Simulation summary

We ran r²SCAN on YNiB2 in #62 (spin-orbit: if heavy) and found that its ω_log is 23.8 meV, its intrinsic London penetration depth from r²SCAN, with any correction for spin-orbit coupling is 97 nm, its ξ_0 (clean limit, r2SCAN + any SOC correction) is 57 nm, its r2SCAN Fermi-surface spread of the superconducting gap Δ_k, including any spin-orbit correction is 26 % and its product λ⟨ω²⟩ of EPC constant and mean square phonon frequency in r2SCAN, with any SOC correction is 782 meV².